r2SCAN with HSE06 band edges gives a Nb-for-Hf substitution (NbHf) in CuInHfS$_{4}$ [Imma] (at the allowed chemical potentials that minimize its formation energy) a formation energy E$_{f}$ of the defect with charge +1 for a Fermi level at the top of the valence band of -0.23 eV, a formation energy E$_{f}$ of the defect with charge 0 for a Fermi level at the top of the valence band of 0.65 eV, a formation energy E$_{f}$ of the defect with charge -1 for a Fermi level at the top of the valence band of 1.91 eV and a formation energy E$_{f}$ of the defect with charge -2 for a Fermi level at the top of the valence band of 3.58 eV.
N12 gives RbAgO$_{2}$ [Pmmm] a wavenumber of the lowest-lying optical phonon at the Brillouin zone centre (negative if imaginary) of 71.32 cm⁻¹.